Computed values

* Hf2Cu2Be15 (space group R-3m): r²SCAN average QTAIM atomic volume of Hf 14.1 Å^3, average QTAIM atomic volume of Cu 18.3 Å^3, average QTAIM atomic volume of Be 6.2 Å^3
* ScIn5O8 (space group R-3m): r2SCAN+rVV10 net magnetization 0.0 μB/atom
* LiSrBi (space group P4/nmm): GGA-PBEsol hole effective mass mh* harmonically averaged over directions 0.150 m₀, modulus of rigidity (Hill average) 22.47 GPa, modulus of elasticity (Hill average) 54.64 GPa, c11 69.20 GPa, c12 12.65 GPa
* HfTiNb2Se8 (space group C2/m): rVV10 cell volume per atom 23 Å^3/atom
* SrCrAmO4 (space group I4mm): r2SCAN+U net magnetization 0.0 μB/atom
* Zr8C4N (space group P-4m2): GGA-PBEsol formation energy -0.9 eV per atom
* CdZnSeS (space group R3m): r²SCAN NLO coefficient d_powder 17.8 pm/V, maximum SHG coefficient d for parallel pump and harmonic polarizations 39.7 pm/V, Miller's delta 0.133 pm/V
* SrCa2Ga4 (space group Immm): GGA-PBEsol formation energy -0.5 eV per atom
* BaPdIrO6 (space group P312): r²SCAN mean Bader effective charge QB of Ba 1.71 e, mean Bader effective charge QB of Pd 1.53 e, mean Bader effective charge QB of Ir 2.25 e, mean Bader effective charge QB of O -0.91 e
* Ge-I, Se(Ge) center: r2SCAN with HSE06 band edges (remark: further charges may be stable) (2+/+) charge transition level above the VBM 0.12 eV, (2+/+) charge transition level below the CBM 0.64 eV, (+/0) charge transition level above the VBM 0.50 eV, (+/0) charge transition level below the CBM 0.27 eV; vs measured: Ge (Fd-3m): defect level above the valence band 0.22 eV (single crystal, for Se, double donor, singly ionised Se+ level, Fermi level spectroscopy), defect level below the conduction band 512 meV, or 0.512 eV (for Se, substitutional double donor, singly ionised state D+ (+/++)), defect level below the conduction band 0.28 eV (for Se, 300 K, donor)
* GaAlN2 (space group R-3m), pressurized to 9 GPa: PET-OMAD-S (machine-learned potential) (remark: without LO-TO splitting) highest-frequency Γ mode without LO–TO splitting 787 1/cm
* Sn5C4O (space group R-3m): GGA-PBEsol mean density of states in a window of roughly ±0.2 eV centred on EF 0.200 states/eV per atom, modulus of rigidity (Hill average) 49.18 GPa, modulus of elasticity (Hill average) 131.5 GPa, c11 268.2 GPa, c12 77.55 GPa, c13 62.59 GPa
* rhombohedral indium fluoride (01-12)/hexagonal perovskite Ba5Ta4O15(0001): r2SCAN+rVV10 ideal work of separation (W_sep) 0.298 J/m², closest atomic contact across the interface 2.78 Å, dipole potential step across the interface -0.111 eV
* RbMg4Sb3 (space group P4/mmm), at 8 GPa: GGA-PBEsol cell volume per atom 25 Å^3/atom
* Mg3TaRh4(010) slab (space group Pmmm), MgTaRh2-terminated, with Mg2Rh2 beneath and, on the other side, Mg2Rh2-terminated, with MgTaRh2 beneath: r²SCAN averaged surface energy E_surf 1.81 J/m², isotropic part of the mean tensile surface stress 1.3 N/m
* Ti8Ga4CN3 (space group P-3m1): r²SCAN density ρ 5.69 g/cm³, energy relative to competing phases 2 meV per atom, atomisation energy per atom 5.63 eV per atom, N(EF) 0.41 per eV per atom
* YMg2In (space group P4/mmm): r²SCAN bulk resistivity times mean free path along the axis where the product is largest 17.7 ×10⁻¹⁶ Ω m²
* BaOs4Sb12 skutterudite, Sb(Os)^× center, cell size N_atoms = 34: GGA-PBEsol mean density of states in a window of roughly ±0.4 eV centred on EF 0.269 states/eV per atom
* AgS2 (space group C2/m): r2SCAN+rVV10 shifted to the HSE06 gap long-wavelength limit of the optical refractive index n∞ 3.66, high-frequency relative permittivity 13.4, long-wavelength birefringence 0.990, birefringence at 589 nm 2.522, direct-transition absorption onset at α = 1 × 10⁴ cm⁻¹ 1.09 eV
* In2VO5 (space group Pna21): r2SCAN+U phonon cutoff frequency 864 1/cm, highest longitudinal-optic mode frequency at the Brillouin zone centre 797 1/cm, phonon band centre 348 1/cm, θD (from mean phonon frequency) 667 K, largest phonon DOS gap 0 1/cm, zero-point energy (ZPE) 64.7 meV per atom
* NiAs-type NiS: rev-vdW-DF2 formation energy -0.4 eV per atom; vs measured: formation enthalpy -92.8 kJ/mol (NiAs type, 298 K)
* Li2AgRuF8 (space group Cmmm): HSE computed smallest valence-to-conduction band separation at the same k-point 1.35 eV
* Mg6Zn5In (space group P2/m): r²SCAN reflectance at 450 nm 81 %, reflectance at 550 nm 74 %, reflectance at 633 nm 84 %, reflectance at 650 nm 87 %
* Y4Ru3Cu (space group P4/mmm): r²SCAN unscreened Drude plasma energy 4.42 eV, minimum Drude plasma frequency over polarization directions 4.18 eV, lowest plasmon energy 11.50 eV, localised surface plasmon Q factor (−ε1/ε2) for 633 nm light 0.23, solar absorptance αs (opaque) 41 %, fraction of daylight transmitted by a 10-nm-thick film 31 %